Calculated properties

Task: estimate the DFT-PBEsol result for monoclinic germanium carbide (space group No. 8).
Answer: shortest bond length from Ge to its first coordination sphere 1.933 Å and longest Ge–X distance (X = first-shell neighbor) 2.554 Å